Calculated properties

According to HSE06, substitutional F on the H site (FH) in CeIrAlH2 (P63/mmc) (1 out of 12) (remark: doubtful: the cells may be in different spin or electronic states, so their differences needn't come from the stated change) has a density of states within about 0.4 eV of the Fermi energy of 0.320 states/eV per atom, a spin polarization near the Fermi level of 4.07 %, a M_tot per cell of 6.949 μB and a maximum spin magnetic moment on a single atom of 0.970 μB.
According to r²SCAN + spin-orbit coupling, mobile electrons in Ba4Si2Te5Se3 (P1) has a largest ratio of power factor to scattering time at room temperature of 8.4 ×10¹⁰ W/(m K² s), a largest ratio of power factor to scattering time at 600 K of 18 ×10¹⁰ W/(m K² s) and a largest ratio of power factor to scattering time at 900 K of 26 ×10¹⁰ W/(m K² s).
According to r2SCAN, C15 HfFe2 has a density of 11.09 g/cm³, an energy relative to competing phases of -111 meV atom⁻¹, a cohesive energy (E_coh) of 5.49 eV atom⁻¹ and a DOS at EF of 0.47 per eV per atom.
According to HSE12s, the NbPt6Ni2 (100) surface (C2/m) (16.5 Å thick) has a calculated band gap Eg of 0.00 eV.
According to r2SCAN, CrB-type YSi (Cmcm) has a r²SCAN work of adhesion Wad with MgO(001) of 0.42 J m⁻², an interface energy with MgO(001) (r2SCAN) of 1.76 J m⁻² and a r2SCAN wetting ratio Wa/Wc on MgO(001) substrates of 0.19.
At the SevenNet-0 (machine-learned potential) level, In5NP4 (R3m) (+3% [0001] uniaxial strain, lateral dimensions fixed) (remark: without LO-TO splitting) shows a highest Γ-point phonon frequency of 429 cm⁻¹.
At the B3LYP level, MgPb3SnS5 (R3m) shows a calculated band gap Eg of 1.27 eV.
At the PET-OMat-S (machine-learned potential) level, Nb2Mo3Si (Cmmm) shows a GH of 51.32 GPa, a VRH-averaged elastic modulus E of 142.0 GPa, a maximum zone-centre vibrational frequency of the computational cell of 287.1 cm⁻¹, a mixing enthalpy with respect to Cmmm Nb5Si and Cmmm Mo5Si of -2.834 meV atom⁻¹, a VRH Poisson's ratio of 0.384 and an isotropic aggregate VP of 5.614 km s⁻¹.